CoGa3 in P42/mnm; revTPSS; cell volume V: 240.6 Å³; number of formula units Z: 4; volume per atom: 15.04 Å³
triclinic Ni$_{13}$Rh$_{2}$ in #2; DFT-r2SCAN; cell volume V: 166.1 Å³; number of atoms in the cell: 15
chalcopyrite silver aluminum selenide; PBE0; cell volume V (Z = 4): 396.3 Å³
VO in Pm-3m; MACE-MPA-0 (machine-learned potential); cell volume V: 72.55 Å³; number of atoms in the cell: 6
tetragonal Sr$_{3}$GeO$_{5}$ in #108; DFT-r2SCAN; cell volume V (36 atoms): 533.2 Å³
SrBa2YTe4 in P2/m; DFT-r2SCAN; cell volume V: 302.0 Å³; number of atoms in the cell: 8; volume per atom: 37.76 Å³
CaPbTi2O6 in P4/mmm; DFT-PBE; cell volume V: 120.9 Å³; number of formula units Z: 1
monoclinic Sr$_{2}$Au$_{7}$In$_{2}$ in #12; DFT-r2SCAN; cell volume V (Z = 2): 503.6 Å³
tetragonal BeMgZn$_{2}$S$_{4}$ in #111; DFT-r2SCAN; cell volume V (8 atoms): 151.2 Å³; volume per atom: 18.90 Å³
Sb22Te3 in R3; r²SCAN+D4; cell volume V (hexagonal axes): 2364 Å³; number of formula units Z: 3; volume per atom: 31.52 Å³
tetragonal Pb$_{2}$HfTiO$_{6}$ in #123; DFT-r2SCAN; cell volume V: 131.9 Å³; number of formula units Z: 1
trigonal In$_{4}$N$_{3}$As in #156; r²SCAN+D3(BJ); cell volume V: 144.4 Å³; number of atoms in the cell: 8